DFT results

## ScRu3Al2 in Cmmm
r2SCAN results
remark: the magnetic order is undecided
magnetic moment: 0.47 μB/formula unit